Calculated properties

When holes in In1 P1 S4 (space group I-4) is calculated with HSE06 + spin-orbit coupling, the thermopower at 300 K for a doping level of 1e+18 cm⁻³ is 549 uV/K, the thermopower at 300 K for a doping level of 1e+19 cm⁻³ is 353 uV/K, the thermopower at 300 K for a doping level of 1e+20 cm⁻³ is 171 uV/K and the thermopower at 300 K for a doping level of 1e+21 cm⁻³ is 66 uV/K.